Simulation summary

Yb in contact with InAlAs2(110)
functional: r2SCAN with HSE06 band edges
remark: this method failed a lab check: a barrier's change between two contacts on one III–V crystal; this method failed a lab check: a barrier's change between two nitrides or other such compounds on Si or Ge
Schottky barrier to the valence band: 1.24 eV

orthorhombic ZrSnS3 [No. 62]
functional: BLYP
remark: it relaxed far from the starting structure
E_form: -1.19 eV per atom

GeSe2 [P42/nmc]
functional: r2SCAN+D3(BJ)
strong optical absorption onset E_onset at 10 μm⁻¹: 2.774 eV
optical reflectivity at a wavelength of 589 nm: 25.23 %
RI at 589 nm: 3.001
imaginary part of the refractive index at 589 nm: 0.219
RI at 193 nm: 1.881
imaginary part of the refractive index at 193 nm: 1.749
experimental value: GeSe2 (phase not stated): refractive index = 2.65 (at 589 nm, least principal value)

orthorhombic LaAlSi2 [No. 62]
functional: r²SCAN
n(Si 3p) per atom summed over filled states: 2.8
centre of gravity of the occupied Si 3p states with respect to the Fermi energy: -3.88 eV

orthorhombic Zr8Co3Au [No. 21]
functional: r²SCAN
⟨V_Bader⟩(Zr): 18.3 Å³
⟨V_Bader⟩(Co): 19.4 Å³
⟨V_Bader⟩(Au): 25.5 Å³

ZnGe2VO6 [P21/c]
functional: r2SCAN+U
largest sphere-integrated spin magnetisation: 2.23 μ_B
energy by which the best altermagnetic configuration is favored over the best non-altermagnetic one: -0.6 meV per magnetic atom

trigonal Bi2Mg4O9 [No. 165], oxygen vacancy defect (Vac_O)
functional: the study of a defect (r2SCAN, against HSE06's band edges)
mid-gap defect formation energy in the most favourable chemical-potential limit: 1.41 eV

monoclinic BiSnBS4 [No. 4]
functional: r2SCAN+rVV10 and r2SCAN
remark: signs depend on the cell's orientation
piezoelectric coefficient e14: 0.01 C/m²
piezoelectric coefficient e16: -0.08 C/m²
piezoelectric coefficient e21: -0.42 C/m²
piezoelectric coefficient e22: 0.24 C/m²
piezoelectric coefficient e23: -0.05 C/m²
piezoelectric coefficient e25: 0.38 C/m²